Task: estimate the r²SCAN result for HgS in Pmn21.
Answer: unit cell volume 295.3 Å³, number of formula units Z 6 and volume per atom 24.61 Å³

Task: estimate the r2SCAN-L result for Al4SnSiSe2 in I-4.
Answer: cell volume 399.9 Å³ and number of formula units Z 2

Q: What does PET-OMAD-S (machine-learned potential) give for La4RuAu3 in Pmm2 (remark: doubtful: it relaxed to a cell whose proportions differ from the given one's by over 8%)?
A: The unit cell volume is 204.9 Å³ and the number of formula units Z is 1.

Task: estimate the optB88-vdW result for CaCdPF in P4/nmm.
Answer: unit-cell volume (Z = 2) 148.8 Å³

Task: estimate the r²SCAN result for Sr5AgIn4 in P4/mmm.
Answer: volume of the conventional unit cell 327.0 Å³ and number of atoms in the cell 10

Q: What does HSE06 give for CsRb2Ir3S6 in Cm?
A: The volume of the conventional unit cell (24 atoms) is 516.4 Å³.

Q: What does SevenNet-0+D3(BJ) (machine-learned potential) give for Sr4SiGeO8 in Pc?
A: The cell volume V is 408.0 Å³, the number of formula units Z is 2 and the volume per atom is 14.57 Å³.

Task: estimate the r2SCAN+rVV10 result for TlSe-type TlInS2 in I4/mcm.
Answer: unit cell volume (16 atoms) 404.8 Å³

Q: What does r2SCAN+rVV10 give for Sc14Sn3N13 in R-3m?
A: The conventional cell volume (hexagonal axes, 90 atoms) is 1169 Å³ and the volume per atom is 12.99 Å³.

Q: What does r²SCAN give for YVO4 in P4/nbm?
A: The unit cell volume is 140.2 Å³ and the number of formula units Z is 2.

Task: estimate the r²SCAN result for Pd3Pt3Pb2Si in P-62m.
Answer: unit cell volume 154.6 Å³ and number of formula units Z 1

Q: What does r²SCAN give for Ca3NiPd in C2/m?
A: The volume of the conventional unit cell is 509.4 Å³ and the number of formula units Z is 4.